## YZn3Al2 [Cmmm]
DFT-PBEsol results
conventional cell volume (12 atoms): 205.8 Å³

## ScPtAl [P-62m]
DFT-PBEsol results
unit cell volume: 155.0 Å³
number of formula units Z: 3

## WMoS4 [Cm]
PET-OMat-S+D3(BJ) (machine-learned potential) results
cell volume: 421.3 Å³
number of formula units Z: 4

## NdNiSiN [P4/nmm]
DFT-PBEsol results
unit cell volume: 114.5 Å³
number of formula units Z: 2

## Ba3SnTi2O9 [Cmm2]
SevenNet-0+D3(BJ) (machine-learned potential) results
unit cell volume: 406.7 Å³
number of atoms in the cell: 30

## TlCrBF6 [P1]
DFT-PBEsol results
volume of the conventional unit cell: 158.2 Å³
number of atoms in the cell: 9

## SrMg4InPd2 [Immm]
DFT-PBEsol results
unit cell volume (Z = 2): 358.6 Å³

## Na3HfF7 [Cm]
hybrid DFT (HSE06) results
volume of the conventional unit cell (22 atoms): 308.4 Å³

## Ga4Al3Sb4As3 [R3m]
DFT-PBEsol results
volume of the conventional unit cell (hexagonal axes): 1097 Å³
number of atoms in the cell: 42

## CrI2 [P21]
PBE+D3(BJ) results
cell volume: 187.9 Å³
number of formula units Z: 2

## TlIn5S8 [Cm]
DFT (r2SCAN) results
cell volume V (28 atoms): 674.0 Å³

## AuAgIn [P63/mmc]
SevenNet-0 (machine-learned potential) results
unit cell volume: 117.8 Å³
number of formula units Z: 2
volume per atom: 19.64 Å³